First-principles data

[r2SCAN with HSE06 band edges] strontium scandium gallium sulfide Sr2ScGaS5 [Cmc21, orthorhombic], F at the S position (F(S)), site 4a at 0 0.35 0.68 (remark: further charges may be stable): transition level ε(+/0) measured from the VBM = 2.64 eV, transition level ε(+/0) measured down from the CBM = 0.29 eV